With the study of adsorption in BEEF-vdW (on RPBE's structures), we obtain for a (001) slab of tetragonal Ti3Si2 in No. 127 (slab: large) a spread of the adsorption energy of H over BEEF-vdW's ensemble of 0.13 eV, a spread of the adsorption energy of S over BEEF-vdW's ensemble of 0.20 eV and a spread of the adsorption energy of H less that of S over BEEF-vdW's ensemble of 0.21 eV.